DFT results

r²SCAN predicts that monoclinic KScSe2O8 in No. 12 has a convex hull distance ΔE_hull of 0.0 meV atom⁻¹, a cohesive energy of the solid of 4.37 eV per atom and a density of 3.20 g/cc.
r2SCAN+rVV10 gives rhombohedral ordered Rb0.5K0.5AlCl4 in No. 148 a convex hull distance ΔE_hull of 7 meV atom⁻¹, a cohesive energy of the solid of 3.73 eV per atom and a density of 2.23 g/cc.